DFT results

We ran r²SCAN on La3 O6 Sc1 (space group Cmc21) and found that its average Bader charge of La is 2.13 e, its average Bader charge of Sc is 1.96 e and its average Bader charge of O is -1.39 e.